First-principles data

r2SCAN gives Na2PdN4O12 (P2_1/c, no. 14) an average Bader charge of Na of 0.92 e, an average Bader charge of Pd of 1.04 e, an average Bader charge of N of 0.90 e and an average Bader charge of O of -0.54 e. r2SCAN+rVV10 gives Y5Si2Te2 (Cmce, no. 64) an average Bader charge of Y of 1.49 e, an average Bader charge of Si of -2.13 e and an average Bader charge of Te of -1.60 e. r2SCAN+rVV10 predicts that C14H10Br2Cu2N4 (C2/c, no. 15) has an average Bader charge of Cu of 0.66 e, an average Bader charge of C of 0.30 e, an average Bader charge of N of -1.29 e, an average Bader charge of H of 0.09 e and an average Bader charge of Br of -0.59 e. r2SCAN predicts that SmSr2SbO6 (P2_1/c, no. 14) has an average Bader charge of Sr of 1.62 e, an average Bader charge of Sm of 2.17 e, an average Bader charge of Sb of 3.04 e and an average Bader charge of O of -1.41 e.